DFT results

Zr24Au10C12AsP [P21/m] by DFT (r2SCAN) => unit-cell volume (Z = 2) 1620 Å³
orthorhombic Pb₂AsNbO₆ [Pmm2, No. 25] by DFT (PBEsol) => unit-cell volume (Z = 1) 143.9 Å³